First-principles data

When Pt2Zn (Pnma) is calculated with r²SCAN, the E_form is -0.45 eV atom⁻¹.

We ran r²SCAN on GdYbV2O8 (I-4m2, tetragonal) and found that its E_form is -3.16 eV atom⁻¹.